First-principles data

## In2Mg5Ca [Immm, No. 71]
DFT (r2SCAN) results
magnitude of e²qQ/h at the In site: 235 MHz
frequency of the uppermost In NQR line: 39.2 MHz